[r2SCAN+rVV10] Ba2SiS4 in Pnma: incompressibility = 42 GPa